DFT results

| formula | symmetry | case | functional | surface energy per unit area [J/m2] |
|---|---|---|---|---|
| Na4CoO4 | P-1 | (110) surface, ending in Na over O | r2SCAN+U | 0.60 |
| ordered W0.5Mo0.5B4(10-10) | P-6m2 | - | DFT-r2SCAN | 2.92 |
| ordered MgSnAs0.5P1.5(30-1) | C2 | - | r2SCAN+rVV10 | 0.89 |
| Ta5Ni4P4 | I4/m | (110) surface, ending in Ni over Ta | DFT-r2SCAN | 2.16 |
| Bi3SbTe6 | P21/m | (10-2) surface, ending in Te over Te and SbTe2 | r2SCAN+rVV10 | 0.21 |
| L12 Ni3In(110) | - | top layer half a plane of Ni, then NiIn | DFT-r2SCAN | 1.66 |
| Ti5Pt5AlGe2Si2 | I-4m2 | (001) surface | DFT-r2SCAN | 2.08 |
| AlB2-type ScB2(10-11) | P6/mmm | - | DFT-r2SCAN | 2.45 |